Simulation summary

ThIBr3 (C2/m); r2SCAN+rVV10; mean Bader charge (Th) 2.40 e; mean Bader charge (I) -0.56 e; mean Bader charge (Br) -0.61 e
orthorhombic Ca2Ir5Ga4 (Fmmm); r²SCAN; mean Bader charge (Ca) 1.47 e; mean Bader charge (Ir) -0.98 e; mean Bader charge (Ga) 0.49 e
monoclinic RbMnNpS4 (P2_1/m); r2SCAN+rVV10; mean Bader charge (Rb) 0.83 e; mean Bader charge (Mn) 1.17 e; mean Bader charge (Np) 1.97 e; mean Bader charge (S) -0.99 e
tetragonal BaRhIrGa2 (I-4m2); r²SCAN; mean Bader charge (Ba) 1.30 e; mean Bader charge (Rh) -0.64 e; mean Bader charge (Ir) -1.04 e; mean Bader charge (Ga) 0.19 e
monoclinic CsLaHgI6 (C2); r2SCAN+rVV10; mean Bader charge (Cs) 0.85 e; mean Bader charge (La) 1.88 e; mean Bader charge (Hg) 0.49 e; mean Bader charge (I) -0.54 e
triclinic C32H22Cd2N6O14 (P-1); r2SCAN+rVV10; mean Bader charge (Cd) 1.41 e; mean Bader charge (C) 0.43 e; mean Bader charge (O) -1.03 e; mean Bader charge (N) -0.75 e; mean Bader charge (H) 0.11 e
orthorhombic BaPtIn4 (Cmcm); r²SCAN; mean Bader charge (Ba) 1.17 e; mean Bader charge (Pt) -1.40 e; mean Bader charge (In) 0.06 e
orthorhombic TlTi2F7 (Cmmm); r2SCAN+U; mean Bader charge (Tl) 0.92 e; mean Bader charge (Ti) 2.23 e; mean Bader charge (F) -0.77 e
trigonal Cs3CaGe2Br9 (P-3m1); r2SCAN+rVV10; mean Bader charge (Cs) 0.87 e; mean Bader charge (Ca) 1.53 e; mean Bader charge (Ge) 1.03 e; mean Bader charge (Br) -0.69 e
orthorhombic HfZrCo (Fddd); r²SCAN; mean Bader charge (Hf) 0.75 e; mean Bader charge (Zr) 0.98 e; mean Bader charge (Co) -1.74 e
orthorhombic Zr2Zn3In (Fmmm); r²SCAN; mean Bader charge (Zr) 1.28 e; mean Bader charge (Zn) -0.58 e; mean Bader charge (In) -0.81 e
orthorhombic Ba2CdBiSb (Cmc2_1); r2SCAN+rVV10; mean Bader charge (Ba) 1.28 e; mean Bader charge (Cd) 0.10 e; mean Bader charge (Bi) -1.33 e; mean Bader charge (Sb) -1.34 e
Sr2PdZn4Si3 (P-4m2); r²SCAN; mean Bader charge (Sr) 1.38 e; mean Bader charge (Pd) -0.68 e; mean Bader charge (Zn) 0.04 e; mean Bader charge (Si) -0.75 e
Tb2SiO4Se (Pbcm); r²SCAN; mean Bader charge (Tb) 2.17 e; mean Bader charge (Si) 3.30 e; mean Bader charge (O) -1.59 e; mean Bader charge (Se) -1.27 e
Ca2NiRh3Si4 (P-4m2); r²SCAN; mean Bader charge (Ca) 1.41 e; mean Bader charge (Ni) -0.37 e; mean Bader charge (Rh) -1.43 e; mean Bader charge (Si) 0.46 e
monoclinic HfTi2Au6 (C2/m); r²SCAN; mean Bader charge (Hf) 1.90 e; mean Bader charge (Ti) 1.53 e; mean Bader charge (Au) -0.83 e